DFT results

[vdW-DF3-opt1] C40 TaSi2 in P6422: volume of the conventional unit cell = 131.1 Å³, number of formula units Z = 3
[HSE06] KSrP in Pnma: unit-cell volume (Z = 4) = 383.9 Å³